Computed values

r2SCAN run on NiCoMnSe3 [Cc] finished: conventional cell volume (Z = 4) = 523.9 Å³, volume per atom = 21.83 Å³
r2SCAN+D3(BJ) run on Nb4AuC2S [P-6m2] finished: unit cell volume (8 atoms) = 113.4 Å³
optB88-vdW run on Ga2AlN3 [P63mc] finished: volume of the unit cell = 137.9 Å³, number of atoms in the cell = 12
r2SCAN+rVV10 run on Hg2(H2S)(SH) [P1] finished: conventional cell volume = 138.1 Å³, number of atoms in the cell = 7
PBEsol run on ordered Ta0.5Nb0.5B2 [Cmmm] finished: cell volume V = 435.1 Å³, number of atoms in the cell = 48
MACE-MPA-0 (machine-learned potential) run on V2Al5Fe [P-4m2] (remark: not the ground state) finished: volume of the conventional unit cell = 111.0 Å³, number of atoms in the cell = 8
MACE-MPA-0 (machine-learned potential) run on Pb4As [I4/mmm] finished: unit cell volume = 297.5 Å³, number of atoms in the cell = 10
r2SCAN+U+rVV10 run on Cs3Mn2InBr9 [P-3m1] finished: unit cell volume = 488.0 Å³, number of formula units Z = 1
MACE-MPA-0 (machine-learned potential) run on Ba2CaTi3O9 [P4/mmm] finished: cell volume V = 189.8 Å³, number of atoms in the cell = 15
PBE run on Ge3C [P-4m2] finished: volume of the unit cell (Z = 1) = 70.30 Å³, volume per atom = 17.58 Å³
r2SCAN+rVV10 run on NaOsAlH6 [F-43m] finished: volume of the conventional unit cell = 277.9 Å³, number of atoms in the cell = 36
PET-OMAD-S (machine-learned potential) run on ZrNbCAs [P-3m1] finished: cell volume V (Z = 4) = 239.3 Å³